{"formula": "WB", "sg": "Fm-3m", "xc": "r2SCAN", "cell volume V (8 atoms) [Å³]": 88.24}
{"formula": "L12 TiNi3", "sg": "Pm-3m", "xc": "r2SCAN", "unit cell volume (4 atoms) [Å³]": 45.57}
{"formula": "niobium chromium silicide (Nb4CrSi3)", "sg": "#140", "xc": "PBE", "unit-cell volume (32 atoms) [Å³]": 489.3}
{"formula": "iridium indium boride (Ir2InB2)", "sg": "#65", "xc": "r2SCAN", "volume of the unit cell (10 atoms) [Å³]": 123.3}
{"formula": "SrMg3SiN4", "sg": "I41/a", "xc": "RPBE", "unit cell volume (144 atoms) [Å³]": 1889}
{"formula": "Rb4HICl2", "sg": "#65", "xc": "MACE-MPA-0 (machine-learned potential)", "unit cell volume [Å³]": 596.8, "number of formula units Z": 2}
{"formula": "BaRu2P2", "sg": "I4/mmm", "xc": "LAK", "unit cell volume (Z = 2) [Å³]": 206.5}
{"formula": "La4Ge2Br3Cl", "sg": "#8", "xc": "rev-vdW-DF2", "volume of the conventional unit cell [Å³]": 656.4, "number of formula units Z": 2}
{"formula": "SrSeO4", "sg": "I41/a", "xc": "r2SCAN", "conventional cell volume (24 atoms) [Å³]": 334.1, "volume per atom [Å³]": 13.92}
{"formula": "In2PN", "sg": "#115", "xc": "PET-OMAD-S (machine-learned potential)", "volume of the unit cell [Å³]": 80.12, "number of atoms in the cell": 4}
{"formula": "cubic SiB6", "xc": "BLYP", "conventional cell volume (7 atoms) [Å³]": 72.24}
{"formula": "Ga2Al2B2Sb3P3", "sg": "#5", "xc": "PBEsol", "unit cell volume [Å³]": 494.0, "number of formula units Z": 2}